Computed values

| Crystal | Symmetry | Theory | Result |
|---|---|---|---|
| Zn2Bi | P6/mmm | PET-OMat-S (machine-learned potential) | unit-cell volume 67.53 Å³; number of formula units Z 1 |
| K3CePm2Se6 | C2/m | r²SCAN+rVV10 | volume of the conventional unit cell (Z = 2) 729.4 Å³ |
| Zn3SeTe2 | P-4m2 | PBEsol | unit cell volume (Z = 2) 311.9 Å³; volume per atom 26.00 Å³ |
| Mg4Te3S | P-43m | r2SCAN | unit cell volume 244.4 Å³; number of formula units Z 1 |
| HfZrAg | Immm | PET-MAD-S 1.6 (machine-learned potential) | cell volume (24 atoms) 501.2 Å³ |
| CsSr2Cr2F11 | I4/mmm | r²SCAN+U | unit cell volume 506.2 Å³; number of atoms in the cell 32; volume per atom 15.82 Å³ |
| Mn3PdB4 | Pmmn | r2SCAN | unit cell volume 143.2 Å³; number of formula units Z 2 |
| Pb3Sn2STe4 | R3m | r2SCAN | unit cell volume (hexagonal axes) 972.1 Å³; number of atoms in the cell 30; volume per atom 32.40 Å³ |
| HfWRuC | P-6m2 | SCAN | conventional cell volume 108.4 Å³; number of atoms in the cell 8; volume per atom 13.55 Å³ |
| Ti5Pt3 | P-4m2 | r2SCAN | cell volume (Z = 1) 124.9 Å³ |
| RbHg2AsSe | I-4m2 | PET-OMAD-S+D3(BJ) (machine-learned potential) | unit cell volume 320.2 Å³; number of atoms in the cell 10 |
| WSiC2 | Cm | PBEsol | unit-cell volume 276.3 Å³; number of formula units Z 6 |
| NaLi3I4 | Pm-3m | HSE06 | unit cell volume 231.2 Å³; number of formula units Z 1; volume per atom 28.90 Å³ |
| NbMo4 | I4/m | PBEsol | volume of the conventional unit cell 157.1 Å³; number of atoms in the cell 10 |
| Lu2RuP | Amm2 | r2SCAN | volume of the unit cell (Z = 2) 155.2 Å³ |
| Sr3ZnCuO5 | Imm2 | r2SCAN | volume of the conventional unit cell (Z = 2) 283.9 Å³ |